DFT results

DFT-r2SCAN run on CoTi15S32 [R3m] finished: magnetic moment per formula unit = 0.00 μB
DFT-r2SCAN run on CsCl-type ruthenium aluminide finished: magnetic moment per formula unit = 0.00 μB
r2SCAN+U run on MoP2O7 [C2, no. 5] finished: net moment = 0.00 μB/formula unit
TPSS run on ZrCo2As2 (zirconium cobalt arsenide) [I4/mmm, no. 139] (remark: another spin order may be lower) finished: total spin moment per formula unit = 1.25 μB
r2SCAN+rVV10 run on CsAgF3 (cesium silver fluoride) [Pm-3m, no. 221] finished: net magnetisation = 0.00 μB per formula unit
DFT-r2SCAN run on Mn3CoRu2As3 (manganese cobalt ruthenium arsenide) [Amm2, no. 38] finished: total spin moment = 11.53 μB per formula unit
r2SCAN+rVV10 run on AgZn2InS4 [P3m1] finished: total magnetic moment per formula unit = 0.00 μB
r2SCAN+rVV10 run on Cs2NaUBr6 (cesium sodium uranium bromide) [Fm-3m, no. 225] (remark: the magnetic order is undecided) finished: total magnetic moment per formula unit = 3.0 μB
DFT-r2SCAN run on Mg2Al3VS8 (magnesium aluminum vanadium sulfide) [R-3m, no. 166] finished: net magnetic moment = 0.00 μB/formula unit
DFT-r2SCAN run on Y3Mg3Ga2Si (yttrium magnesium gallium silicide) [P-6, no. 174] finished: total spin moment per formula unit = 0.62 μB
DFT-r2SCAN run on LiRu7Rh4 [P3m1] finished: net magnetic moment = 0.00 μB/formula unit
r2SCAN+U+rVV10 run on Cs3TlMn2Cl9 (cesium thallium manganese chloride) [P-3m1, no. 164] finished: total magnetic moment per formula unit = 0.00 μB
DFT-PBE run on Na12Zn4As3 (sodium zinc arsenide) [R3m, no. 160] finished: net moment = 0.00 μB/formula unit
r2SCAN+U run on La2AlCrO6 (lanthanum aluminum chromium oxide) [R-3, no. 148] finished: magnetic moment per formula unit = 0.00 μB
DFT-r2SCAN run on Fe-Co-Ga compound FeCo6Ga5 [Cmmm, no. 65] finished: magnetic moment per formula unit = 0.00 μB
r2SCAN+rVV10 run on Mg2AlVN4 [I-4] finished: magnetic moment per formula unit = 0.00 μB